Computed values

K3CeU3Se8 (space group R-3m) | r2SCAN+rVV10 | ΔE_hull 17 meV per atom | E_coh 4.83 eV/atom | N(EF) 0.32 per eV per atom | bare electronic specific heat coefficient γ 11.2 mJ/(mol K²) | density 5.57 g/cc